Ti3P4 (R-3m) was studied in r2SCAN, where its cell volume V (hexagonal axes, 21 atoms) equals 350.3 Å³.
Within SevenNet-l3i5 (machine-learned potential), ramsdellite manganese dioxide (Pnma) is found to have a cell volume V of 127.1 Å³ and a number of formula units Z of 4.
Ag2O2(CO3) (Imm2) was studied in r2SCAN, where its cell volume V equals 255.2 Å³, its number of atoms in the cell equals 16 and its volume per atom equals 15.95 Å³.
NaOH (Pbcm) was studied in MACE-MPA-0 (machine-learned potential), where its cell volume V (12 atoms) equals 125.3 Å³.
PtGeTe (Pca21) was studied in PBEsol, where its cell volume V equals 245.1 Å³, its number of atoms in the cell equals 12 and its volume per atom equals 20.43 Å³.
Pb3PO2F7 (Amm2) was studied in r²SCAN+rVV10, where its cell volume V equals 377.8 Å³, its number of atoms in the cell equals 26 and its volume per atom equals 14.53 Å³.
potassium lithium plutonium oxide (KLi2Pu2O7) (C2/m) was studied in r2SCAN, where its cell volume V (Z = 4) equals 645.6 Å³.
Mg5PbBi2 intermetallic (P-3m1) was studied in r2SCAN, where its cell volume V equals 224.9 Å³, its number of atoms in the cell equals 8 and its volume per atom equals 28.11 Å³.
Sc8Zr2LiZn intermetallic (I4/mmm) was studied in PBEsol, where its cell volume V (Z = 2) equals 521.4 Å³.
Within r²SCAN+rVV10, sodium calcium vanadium selenide (NaCaV2Se4) (P2/m) is found to have a cell volume V (8 atoms) of 168.9 Å³ and a volume per atom of 21.11 Å³.
Li4Be2P2S (P-3m1) was studied in HSE06+D3, where its cell volume V equals 115.8 Å³ and its number of formula units Z equals 1.
titanium tungsten oxide (TiWO5) (Pmm2) was studied in PET-OMat-S (machine-learned potential), where its cell volume V equals 190.3 Å³, its number of formula units Z equals 2 and its volume per atom equals 13.59 Å³.